Calculated properties

* SnMoSe₄ (tin molybdenum selenide) in I4̄: DFT-LDA E_f -0.14 eV per atom
* Rb2Ca2Si3O9 in Pc: DFT (r2SCAN) (remark: without LO-TO splitting) highest optical phonon frequency at Γ 1069 cm-1
* Gd₂Pd₄PtHg intermetallic in Cmmm: DFT (r2SCAN) max. atomic moment 7.02 μ_B, magnetization 0.00 T, absolute DOS spin polarization at EF 0.0 %, energy change from FM to the most stable non-FM ordering -5 meV per magnetic atom
* CaGaAl intermetallic in P6̄m2, wavelength: 300, thickness: 10: DFT (PBEsol) plasma energy (minimum over polarisation directions) 4.95 eV, principal plasma energy ratio ħω_p,mid/ħω_p,max 0.72, R(300 nm) 60 %, Q_LSP (−ε′/ε″) at 300 nm 0.99, color coordinate L* 83, CIELAB red–green component 0.00
* Li₂Al₃SbO₈ in R3̄m: DFT (r2SCAN) magnetic moment per atom 0.00 Bohr magnetons per atom
* rock-salt niobium monocarbide: WC near-Fermi-level density of states (DOS, window half-width ≈ 0.2 eV) 0.361 states/eV per atom, average Fermi velocity 8.161 10⁵ m/s
* KCuSeF in P4/nmm: DFT (r2SCAN) magnetic moment per atom 0.00 Bohr magnetons per atom
* rock-salt lead(II) selenide, (111) plane strained biaxially by -0.5%: DFT (PBE) strain energy per atom 0.345 meV/atom, average of the two in-plane principal stresses (tension taken as positive) -0.362 GPa
* Tl2CdSnSe4 in I-42m: r²SCAN+rVV10 Debye sound velocity 1.61 km s⁻¹, maximum speed of sound in any direction 3.31 km s⁻¹, lowest elastic wave velocity along any direction 1.33 km s⁻¹, polycrystalline acoustic impedance 19.2 MRayl, Cahill minimum thermal conductivity κ_min at room temperature 0.33 W m⁻¹ K⁻¹
* CoRhAl₃ intermetallic in P3m1: DFT (PBEsol) E_f -0.62 eV per atom
* TiGeN₂O in Cm, +3% [001]/[010] shear strain: DFT (PBEsol) hole effective mass (harmonic mean over directions) 1.583 m0, strain energy per atom 1.027 meV/atom, τ 0.780 GPa
* TiAl2 in Fm-3m: DFT (PBEsol) second-order elastic constant C44 7.35 GPa, Poisson's ratio (Voigt–Reuss–Hill average) 0.449, longitudinal sound speed in the polycrystalline material 5.441 km s⁻¹, isotropic aggregate VS 1.663 km s⁻¹, Debye temperature from elastic constants 210.1 K